First-principles data

Ga8Zn12Cd3Ag8SrS32 [P1, no. 1]; r²SCANh; unit cell volume 1374 Å³; number of atoms in the cell 64
Bi4Sb2Se3 [P-3m1, no. 164]; r²SCAN+D3(BJ); unit cell volume (9 atoms) 270.9 Å³; volume per atom 30.10 Å³
Mn5VNb4 [P4/mmm, no. 123]; PET-OMat-S (machine-learned potential); unit cell volume 139.9 Å³; number of atoms in the cell 10
Zn2SSe [F-43m]; PBEsol+D3(BJ); unit cell volume (64 atoms) 1329 Å³
Ba3Tl2O6 [I4/mmm]; GGA-PBEsol; unit cell volume (22 atoms) 397.9 Å³
GaMg2K [F-43m, no. 216]; PET-MAD-S 1.6 (machine-learned potential); unit cell volume 415.9 Å³; number of formula units Z 4
GaN2H5F2 [Aem2, no. 39]; r²SCAN+rVV10; unit cell volume (40 atoms) 304.8 Å³
PdSnS [Pca21]; r2SCAN meta-GGA; unit cell volume 235.5 Å³; number of formula units Z 4
half-Heusler CoZrSb; AM05; unit cell volume (Z = 4) 217.3 Å³
BaB2F8 [C2/m, no. 12]; r2SCAN meta-GGA; unit cell volume (22 atoms) 277.2 Å³
Fe2Ge3 [P-4c2]; PBE+D3; unit cell volume (Z = 4) 267.0 Å³; volume per atom 13.35 Å³
α-PdTi; revPBE+D3; unit cell volume (Z = 2) 58.92 Å³; volume per atom 14.73 Å³
Al2Ru3Si [Cmmm, no. 65]; r2SCAN meta-GGA; unit cell volume (Z = 2) 154.5 Å³
ZrNbB4 [Pmmm]; GGA-PBEsol; unit cell volume (Z = 1) 57.37 Å³; volume per atom 9.562 Å³
NbTaHfC3 [I4mm, no. 107]; r2SCAN meta-GGA; unit cell volume (12 atoms) 138.8 Å³
LaIrAuGe2 [P4/nmm]; r2SCAN meta-GGA; unit cell volume (Z = 2) 198.9 Å³